Calculations on tetragonal Cr$_3$WSb$_8$ (chromium tungsten antimonide) (space group P422) with PBEsol+DMFT yield a largest lasting magnetic moment of any d shell in the paramagnetic regime of 4.010 Bohr magnetons and a highest instantaneous on-site magnetic moment of the d electrons of 4.152 Bohr magnetons.

Calculations on rhombohedral MgIn$_9$ intermetallic (space group R$\bar{3}$m) with r²SCAN+rVV10 yield a magnetization M of 0.0 μB/atom.